Calculated properties

* InCdPS (R3m): r2SCAN total magnetic moment per atom 0.0 μB per atom
* Pb3InY2 (Cmmm): r2SCAN zz component of the Y electric-field-gradient tensor in its principal axis system 1.62 ×10²¹ V/m², asymmetry parameter of the electric field gradient at Y 0.36, zz component of the In electric-field-gradient tensor in its principal axis system 11.0 ×10²¹ V/m², asymmetry parameter of the electric field gradient at In 0.21, absolute value of the nuclear quadrupole coupling constant of indium 206 MHz, highest-frequency In NQR line 34.2 MHz
* HfBaAs2 (R-3m): r²SCAN+rVV10 elastic modulus c11 121 GPa, elastic modulus c12 33.8 GPa, elastic modulus c13 50.6 GPa, elastic modulus c33 140 GPa, elastic modulus c44 59.5 GPa, elastic modulus c14 23.5 GPa
* magnesium germanium nitride (MgGeN2) (Cm), Al atom occupying a Ge lattice site, site 2a at 0.75 0 0.27: r²SCAN with HSE06 band edges (remark: further charges may be stable) ZPL of the conduction-band-to-defect transition (initial charge state 0) 2.15 eV, reorganization energy for electron capture by the q = 0 defect 0.56 eV, average phonon energy for electron capture in charge state 0 62 meV, lower bound on the Huang–Rhys factor S for electron capture in charge state 0 8.9, classical barrier height Eb for radiationless electron capture at defect charge 0 1.15 eV, emission maximum assuming radiative electron capture by a center of charge 0 1.60 eV
* VCoMg30O32 (P4/mmm): r²SCAN+U shifted to the HSE06 gap computed absorption onset energy minus bandgap 0.02 eV, direct absorption edge (α = 10 μm⁻¹) 2.49 eV, α_dir(589 nm) 0.00 per μm, ideal PCE at 0.5 μm absorber thickness (direct transitions only) 3.4 %
* rubidium monofluorophosphate (Rb2PO3F) (Pnma): r2SCAN frequency of the strongest IR mode 1163 cm^-1, intensity of the strongest IR band 716 km/mol, IR intensity summed over all modes 2434 km/mol, max. polar LO freq. 1218 cm^-1
* Cr2AcLaO8 (I-4m2): r²SCAN+U E_hull 24 meV atom⁻¹, crystallographic density Dx 5.32 g/cm^3, ΔEf with SOC -2.783 eV per atom
* Tl4OF2 (I-42m): r²SCAN+rVV10 me* in the ab plane 0.21 m_e, effective electron mass in the c direction 0.88 m_e
* SnZr2Sb2 (P4/mbm): r2SCAN DOS at EF with SOC 0.49 per eV per atom
* copper(II) gallate (CuGa2O4) (I41/amd): HSE06 computed band gap 3.1 eV [measured: CuGa2O4 (amorphous): optical gap 3.59 eV (film, as-deposited by RF sputtering, not crystallized, Tauc plot)]
* Zr2Se(010) on top of CoSi2(111): r²SCAN+rVV10 work of separation per unit area 3.32 J/m², smallest cross-interface atomic separation 2.52 Å, contact potential difference Φ(film) − Φ(substrate) -1.61 eV
* Zr2BiNaO6 (R3), Pb atom occupying a Bi lattice site, 1 in 4: r²SCAN+rVV10 substitution energy 1.2 eV